[r2SCAN+rVV10] R-3m Pt3Te4(0001) on I4/m Zr5Te4(100): interface separation energy = 0.485 J m⁻², minimum atom–atom distance between film and substrate = 3.05 Å, contact potential across the interface = 1.28 eV
[r2SCAN+rVV10] Mg (0001) in contact with V-terminated V2AlC (0001): work of interfacial separation per unit area = 2.72 J m⁻², work of adhesion (limited to the metal's work of cohesion) = 1.33 J m⁻², equilibrium contact angle = 0 degrees, interfacial separation = 2.46 Å
[r2SCAN+rVV10] two-layer TaMnTe3 slab (remark: this method failed a lab check: work of separation): separation work = 0.326 J m⁻²
[r2SCAN+rVV10] Ag2MoO4 (111) (Fd-3m) with an Ag2SiS3 (10-1) (P21/c) overlayer: interface separation energy = 0.60 J m⁻², minimum atom–atom distance between film and substrate = 2.19 Å, potential step due to the interface dipole = -0.80 eV
[r2SCAN+rVV10] Cr2O3 (01-12) (R-3c) with an Al2O3 (01-12) (R-3c) overlayer, coincidence cell 2: interface separation energy = 3.90 J m⁻², minimum atom–atom distance between film and substrate = 1.86 Å, potential step due to the interface dipole = 0.127 eV
[r2SCAN+rVV10] Be (0001) in contact with MgB2 (10−11): work of interfacial separation per unit area = 2.55 J m⁻², work of adhesion (limited to the metal's work of cohesion) = 2.55 J m⁻², equilibrium contact angle = 74 degrees, interfacial separation = 1.56 Å
[r2SCAN+rVV10] CaNb2O4 (010) (Pbcm) with a CdCN2 (11-20) (R-3m) overlayer: interface separation energy = 1.19 J m⁻², minimum atom–atom distance between film and substrate = 2.38 Å, potential step due to the interface dipole = 0.90 eV
[r2SCAN+rVV10] CrSBr (001) (Pmmn) with a RuAl (110) (Pm-3m) overlayer (remark: this method failed a lab check: work of separation): interface separation energy = 0.52 J m⁻²
[r2SCAN+rVV10] SnS2 (0001) (P-3m1) with a SrAgP (0001) (P63/mmc) overlayer: interface separation energy = 1.08 J m⁻², minimum atom–atom distance between film and substrate = 2.85 Å, potential step due to the interface dipole = -3.04 eV
[r2SCAN+rVV10] I4/mmm KAgO(101) on P63/mmc MoSe2(0001): interface separation energy = 0.245 J m⁻², minimum atom–atom distance between film and substrate = 3.09 Å, potential step due to the interface dipole = -1.34 eV
[r2SCAN+rVV10] Ag (111) in contact with Mo2N (101): work of interfacial separation per unit area = 1.92 J m⁻², work of adhesion (limited to the metal's work of cohesion) = 1.92 J m⁻², equilibrium contact angle = 57 degrees, interfacial separation = 2.14 Å
[r2SCAN+rVV10] CaPtF6 (11-20) (R-3) with a Nb (100) (Im-3m) overlayer (remark: this method failed a lab check: work of separation): interface separation energy = 5.44 J m⁻²
[r2SCAN+rVV10] Mg2Ge (110) (Fm-3m) with a CaPtF6 (01-12) (R-3) overlayer: interface separation energy = 4.04 J m⁻², minimum atom–atom distance between film and substrate = 1.86 Å, potential step due to the interface dipole = 1.76 eV
[r2SCAN+rVV10] Ni (001) in contact with BaO (110) (remark: this method failed a lab check: a work of adhesion's change between two substrates): work of interfacial separation per unit area = 1.53 J m⁻², work of adhesion (limited to the metal's work of cohesion) = 1.53 J m⁻², equilibrium contact angle = 118 degrees
[r2SCAN+rVV10] AlInP2 (112) (P-4m2) [zincblende (110)] with a SiGe (110) (F-43m) overlayer, coincidence cell 2: interface separation work (W_sep) = 2.38 J m⁻², d_min across the interface = 2.28 Å, interface dipole barrier = 0.33 eV
[r2SCAN+rVV10] ZrO2 (110) (P21/c) with a Ru (10-11) (P63/mmc) overlayer (remark: this method failed a lab check: work of separation): interface separation energy = 1.92 J m⁻²